Calculated properties

| crystal | space group | case | theory | result |
|---|---|---|---|---|
| Sr2MgPd4In3 | P-4m2 | - | r²SCAN | volume-specific absorption cross-section σ_abs/V of a small sphere in H₂O (400–700 nm) 36 μm²/μm³; volume-specific absorption cross-section σ_abs/V of a small sphere in H₂O (700–1350 nm) 4.2 μm²/μm³ |
| YNiAl2 | Pnma | - | r²SCAN | electronic density of states at the Fermi level N(E_F) 0.37 per eV per atom |
| Cs2Al2O3F2 | C2/m | - | r2SCAN+SOC | VB spin splitting 0.00 meV; linear spin-splitting coefficient for holes 0.00 eV Å; conduction-band spin splitting Δ_c 0.00 meV; spin-splitting coefficient α for conduction electrons 0.00 eV Å |
| Ag3Al | C2/c | (001) surface, 11.7 Å film | PBEsol | vacuum work function 4.71 eV |
| Fe14AlSn | Cmmm | -1% biaxial strain in the (010) plane | PBEsol | volume 11.4 Å^3/atom |
| Ag2AuZn3 | Fmmm | - | r²SCAN | average atomic basin volume of silver from Bader analysis 16.9 Å³; average atomic basin volume of gold from Bader analysis 20.2 Å³; average atomic basin volume of zinc from Bader analysis 13.6 Å³ |
| Zr2CuAg | Pmma | - | r²SCAN | interband contribution to ε_2 at 3 eV 14; interband contribution to ε_2 at 5 eV 8.1 |
| MoPt2Si3 | Pmc2_1 | Ni_Pt defect (10-fold site), site fraction 1/8 | PET-OMat-S (machine-learned potential) | energy of substitution 0.46 eV |